Simulation summary

Ir3SbS7 (R3)
functional: r2SCAN+rVV10
computed minimum direct energy gap: 1.29 eV

AuBO3 (C2/c)
functional: HSE
computed minimum direct energy gap: 2.79 eV

SrYb4O5 (R-3m)
functional: HSE
computed minimum direct energy gap: 0.61 eV

NaInSi2O6 (C2/c)
functional: HSE
computed minimum direct energy gap: 5.70 eV
mass density: 4.11 g cm⁻³
decomposition energy (negative if stable): -21 meV/atom
experimental value: density = 4.13 g/cm³ (pyroxene, calculated from X-ray cell)

PbLaO2Cl (Cmcm)
functional: HSE
computed minimum direct energy gap: 4.59 eV

Ca2CdUO6 (P2_1/c)
functional: HSE
computed minimum direct energy gap: 3.78 eV

SiTe (Cmc2_1)
functional: HSE
computed minimum direct energy gap: 1.08 eV

LiAlS2 (I-42d)
functional: HSEsol
computed minimum direct energy gap: 4.41 eV
mass density: 2.09 g cm⁻³
decomposition energy (negative if stable): -60 meV/atom

NbTeI3 (P2/c)
functional: HSE
computed minimum direct energy gap: 1.28 eV

Cs2GeBrCl3 (Aem2)
functional: HSE
computed minimum direct energy gap: 2.86 eV

CsBi2CdO6 (P2), spin polarization neglected
functional: r2SCAN+rVV10
computed minimum direct energy gap: 0.75 eV

CsRb2P7 (P41)
functional: HSE
computed minimum direct energy gap: 3.06 eV
mass density: 2.57 g cm⁻³
decomposition energy (negative if stable): 24 meV/atom

Ba2CaMoO6 (I4/m)
functional: HSE
computed minimum direct energy gap: 3.64 eV
mass density: 5.74 g cm⁻³
decomposition energy (negative if stable): -39 meV/atom

stannite Cu2CdSiTe4 (I-42m)
functional: HSE
computed minimum direct energy gap: 1.32 eV
mass density: 5.71 g cm⁻³
decomposition energy (negative if stable): -11 meV/atom
experimental value: density = 5.86 g/cm³ (stannite, 300 K, X-ray)

ScCr2VO6 (R3)
functional: r2SCAN+rVV10
computed minimum direct energy gap: 0.90 eV

ordered Rb0.25Li0.75F (P-62c)
functional: r2SCAN0
computed minimum direct energy gap: 9.27 eV
mass density: 2.65 g cm⁻³
decomposition energy (negative if stable): 49 meV/atom

TlAuBr4 (I4/mcm)
functional: r2SCAN+rVV10
computed minimum direct energy gap: 0.73 eV

RbCN (R3m)
functional: HSE
computed minimum direct energy gap: 7.30 eV

Hg2In4SeS7 (R3m)
functional: HSE
computed minimum direct energy gap: 1.30 eV

Ca4Bi2Se (Pbam)
functional: HSE
computed minimum direct energy gap: 1.00 eV

CrO2 (I-42d)
functional: HSE
computed minimum direct energy gap: 1.14 eV

GdBrCl (R3m)
functional: HSE06+D3
computed minimum direct energy gap: 1.67 eV
mass density: 5.65 g cm⁻³

LiNbO3-type ZnGeO3 (R3c)
functional: r²SCAN
computed minimum direct energy gap: 2.46 eV

Hg2GeSe2S2 (P2_1)
functional: HSE
computed minimum direct energy gap: 1.59 eV

defect chalcopyrite HgGa2Te4 (I-4)
functional: HSE
computed minimum direct energy gap: 1.53 eV

Tl3InCl6 (C2/m)
functional: HSEsol
computed minimum direct energy gap: 3.89 eV
mass density: 5.13 g cm⁻³
decomposition energy (negative if stable): 19 meV/atom

ordered In0.5Ga0.5S (Cm)
functional: HSE
computed minimum direct energy gap: 2.64 eV

CuBe2AlSe4 (I-4)
functional: r2SCANh
computed minimum direct energy gap: 3.00 eV
mass density: 4.58 g cm⁻³

Ba2SrSb2 (Pnma)
functional: HSE
computed minimum direct energy gap: 1.23 eV

ThSe2 (P-62m)
functional: HSE
computed minimum direct energy gap: 0.59 eV

Cs2TiS3 (I4mm)
functional: r²SCAN
computed minimum direct energy gap: 0.63 eV

CsICl (I4/mmm)
functional: HSE
computed minimum direct energy gap: 3.17 eV